{"compound": "Al5Fe6Nb", "space_group": "Immm, No. 71", "method": "r2SCAN", "stiffness coefficient c11 [GPa]": 242, "stiffness coefficient c12 [GPa]": 65.7, "stiffness coefficient c13 [GPa]": -0.5, "stiffness coefficient c22 [GPa]": 214, "stiffness coefficient c23 [GPa]": 85.7, "stiffness coefficient c33 [GPa]": 239}
{"compound": "HgAs2", "space_group": "P-3m1, No. 164", "system": "(0001) surface plane, Hg-terminated, with As beneath and, on the other side, As-terminated, with As beneath", "method": "r2SCAN+rVV10", "surface energy averaged over both terminations [J m-2]": 0.19, "E_cleav [meV/Å^2]": 24.2, "average tensile surface stress (τ11 + τ22)/2 [N/m]": 0.1}
{"compound": "NiScY2", "space_group": "Pnma, No. 62", "method": "r2SCAN", "nickel electric field gradient (Vzz) [×10²¹ V/m²]": -5.42, "asymmetry parameter of the electric field gradient at Ni": 0.75, "absolute value of the nuclear quadrupole coupling constant of nickel [MHz]": 21.2, "highest nuclear quadrupole resonance frequency of nickel [MHz]": 11.6}
{"compound": "CrGeSe4", "space_group": "C2/m", "method": "r2SCAN+rVV10", "density of electronic states at εF [per eV per atom]": 0.43}
{"compound": "ScY2LaSe6", "space_group": "R3, No. 146", "system": "holes", "method": "HSE06 + SOC", "absolute Seebeck coefficient S(T = 300 K) at doping level N = 1e+18 cm⁻³ [μV/K]": 446, "absolute Seebeck coefficient S(T = 300 K) at doping level N = 1e+19 cm⁻³ [μV/K]": 258, "absolute Seebeck coefficient S(T = 300 K) at doping level N = 1e+20 cm⁻³ [μV/K]": 128, "absolute Seebeck coefficient S(T = 300 K) at doping level N = 1e+21 cm⁻³ [μV/K]": 54}
{"compound": "BiGeTe", "space_group": "P-3m1, No. 164", "method": "vdW-DF3-opt2", "magnetic moment [Bohr magnetons per atom]": 0.00}
{"compound": "Ag2Mn2InS6", "space_group": "C2/m", "method": "r2SCAN", "silver electric field gradient (Vzz) [×10²¹ V/m²]": -0.87, "asymmetry parameter of the electric field gradient at Ag": 0.87, "manganese electric field gradient (Vzz) [×10²¹ V/m²]": -0.34, "asymmetry parameter of the electric field gradient at Mn": 0.76, "absolute value of the nuclear quadrupole coupling constant of manganese [MHz]": 2.71, "highest nuclear quadrupole resonance frequency of manganese [MHz]": 0.746}
{"compound": "β-sodium diuranate", "method": "r2SCAN shifted to the HSE06 gap + SOC", "refractive index along the b axis at 589 nm": 1.99, "n(589 nm) at 40° from the a axis": 2.01, "n (λ = 589 nm, E at 18° to c)": 2.03}
{"compound": "V5Si3 (pentavanadium trisilicide)", "space_group": "I4/mcm, No. 140", "system": "partner: Mg(0001), face: (0 0 1)", "method": "r2SCAN", "work of adhesion Wad on Mg(0001) (r2SCAN) [J m-2]": 1.82, "wetting ratio Wad/2γ with Mg(0001) (r²SCAN)": 1.49}
{"compound": "Fe4NbZr", "space_group": "F-43m, No. 216", "method": "r2SCAN", "zirconium electric field gradient (Vzz) [×10²¹ V/m²]": 0.00, "niobium electric field gradient (Vzz) [×10²¹ V/m²]": 0.00, "iron electric field gradient (Vzz) [×10²¹ V/m²]": -4.84, "asymmetry parameter of the electric field gradient at Fe": 0.00}
{"compound": "Sn3Ag2Y2", "space_group": "Cmcm, No. 63", "method": "r2SCAN", "unscreened Drude plasma energy [eV]": 2.70, "lowest bare plasma energy over all polarisations [eV]": 1.73, "lowest plasmon energy [eV]": 13.12, "opaque-surface solar absorptance α_sol [%]": 46, "luminous transmittance T_lum for a 10 nm thin film [%]": 21, "width of the hyperbolic region [eV]": 0.00}
{"compound": "PtZr3P", "space_group": "Cmcm, No. 63", "method": "r2SCAN", "modulus of elasticity in shear [GPa]": 59.2, "Young's modulus [GPa]": 155, "Poisson's ratio ν": 0.31, "crystal density [g cm⁻³]": 8.20, "B [GPa]": 136, "universal anisotropy factor AU": 0.47}
{"compound": "Sr4Sb2O", "space_group": "P2_1/m, No. 11", "method": "r2SCAN+rVV10", "stiffness coefficient c44 [GPa]": 22.0, "stiffness coefficient c55 [GPa]": 24.5, "stiffness coefficient c66 [GPa]": 14.4, "stiffness coefficient c15 [GPa]": -20.0, "stiffness coefficient c25 [GPa]": 0.4, "stiffness coefficient c35 [GPa]": 1.8}
{"compound": "CoPd3Ni4", "space_group": "I4/mmm", "system": "(100) surface, 7.4 Å film", "method": "HSE06", "remark": "doubtful: it includes the strain energy of another functional's geometry", "surface energy γ [J m-2]": 1.31}
{"compound": "CuNiLaP2", "space_group": "I-4m2, No. 119", "method": "r2SCAN", "stiffness coefficient c11 [GPa]": 225, "stiffness coefficient c12 [GPa]": 52.1, "stiffness coefficient c13 [GPa]": 86.2, "stiffness coefficient c33 [GPa]": 114, "stiffness coefficient c44 [GPa]": 45.0, "stiffness coefficient c66 [GPa]": 54.6}
{"compound": "AgCuRhMg", "space_group": "F-43m, No. 216", "method": "r2SCAN", "bulk modulus B0 [GPa]": 130}
{"compound": "substitutional In on the Ge site at the NiGe(010)/Ge(001) interface", "system": "1.55×10¹⁴ cm⁻²", "method": "HSE06", "remark": "a coarse k-mesh; an idealized interface; the same calculation in r2SCAN failed its lab check", "electron barrier change due to interface doping, ΦBn(doped) − ΦBn(clean) [eV]": 0.05}
{"compound": "FeMn2B2", "space_group": "P4/mbm, No. 127", "method": "r2SCAN", "boron electric field gradient (Vzz) [×10²¹ V/m²]": -0.06, "asymmetry parameter of the electric field gradient at B": 0.87, "absolute value of the nuclear quadrupole coupling constant of boron [MHz]": 0.064, "highest nuclear quadrupole resonance frequency of boron [MHz]": 0.036}
{"compound": "SbO5As", "space_group": "P2_12_12_1, No. 19", "system": "fluorine-on-oxygen substitution, 4a site (0.08, 0.82, 0.03), most favorable growth conditions for the defect", "method": "r2SCAN with HSE06 band edges", "remark": "further charges may be stable", "formation energy at the VBM for charge state +1 [eV]": -2.47, "formation energy at the VBM for charge state -1 [eV]": 5.41}
{"compound": "Ga4CuPt3Sr2", "space_group": "P-4m2, No. 115", "method": "r2SCAN", "intensity reflection coefficient at 450 nm [%]": 60, "intensity reflection coefficient at 550 nm [%]": 61, "intensity reflection coefficient at 633 nm [%]": 65, "intensity reflection coefficient at 650 nm [%]": 66}
{"compound": "Na2TlNp3Se6", "space_group": "C2/m", "method": "r2SCAN+rVV10", "energy above hull (E_hull) [meV per atom]": 19, "atomization energy per atom [eV/atom]": 4.56, "crystal density [g cm⁻³]": 7.04, "formation energy per atom including spin-orbit coupling [eV/atom]": -1.531}
{"compound": "ordered Ga0.4Al0.6As", "space_group": "Cm, No. 8", "method": "PBEsol", "heat of formation [eV/atom]": -0.38}
{"compound": "GaS", "space_group": "P-3m1", "measured": "GaS (P63/mmc): smallest direct gap = 2.8 eV (298 K, approximate one-photon absorption edge)", "method": "HSE06+D3", "theoretical minimum direct band gap [eV]": 2.647, "elastic stiffness constant C44 [GPa]": 7.36, "Poisson's ratio νH in the Hill approximation": 0.109}
{"compound": "rocksalt scandium nitride", "space_group": "Fm-3m, No. 225", "system": "neutral scandium-site vacancy, scandium chemical potential at its upper limit", "method": "r2SCAN", "defect formation energy (no ionic relaxation) [eV]": 11.02, "change in total magnetic moment [Bohr magnetons]": 1}